Computed values

Formula	Symmetry	Method	L* (CIELAB colour)	Redness (a*)	Yellowness (b*)	Chroma C*
NdIr4B4 (neodymium iridium boride)	P42/n	DFT (r2SCAN)	75	0.00	3	3
intermetallic Y5MgAl3	P63/mcm	DFT (r2SCAN)	74	1	2	3
Cu6AuGe (copper gold germanide)	P-6m2	DFT (r2SCAN)	86	2	6	6
intermetallic Nb2MoCo	P4/mmm	DFT (r2SCAN)	84	0.00	3	3
intermetallic Cu2IrIn	P4/mmm	DFT (r2SCAN)	77	5	0.00	5
UCoAs2 (uranium cobalt arsenide)	P4/nmm	DFT (r2SCAN)	75	4	-2	5
Hf2PdGa	P4/mmm	DFT (r2SCAN)	78	-2	4	5
La2MgIr3Ge4 (lanthanum magnesium iridium germanide)	P-4m2	DFT (r2SCAN)	72	2	6	7
U2SnN2	I4/mmm	DFT (r2SCAN)	74	0.00	4	4
VMnRuSi (vanadium manganese ruthenium silicide)	F-43m	DFT (r2SCAN)	83	-2	0.00	2
SrYRu2Si2 (strontium yttrium ruthenium silicide)	P4mm	DFT (r2SCAN)	70	-1	4	4
intermetallic Zn7Al6	R-3m	DFT (r2SCAN)	96	0.00	0.00	0.00
intermetallic ScHf3Mo8	R3m	DFT (r2SCAN)	85	-3	3	4
La2RhPd3Ge4 (lanthanum rhodium palladium germanide)	P-4m2	DFT (r2SCAN)	76	-1	7	7
Mg2Rh4SnGe (magnesium rhodium tin germanide)	P4/mmm	DFT (r2SCAN)	75	-4	5	6
Na2Au2Si (sodium gold silicide)	C2/c	DFT (r2SCAN)	77	1	-2	2